Calculated properties

| compound | space group | case | method | result |
|---|---|---|---|---|
| Mn5GeSi2 | Amm2 | - | r²SCAN | width of the hyperbolic range of photon energy 0.00 eV; chroma C* 4; lightness L* 77; redness a* 1; yellowness b* 4; least plasma energy over polarisations 2.78 eV |
| AlB5N6 | P3m1 | +2.25% (0001) biaxial strain | GGA-PBEsol | volume 6.9 Å³/atom |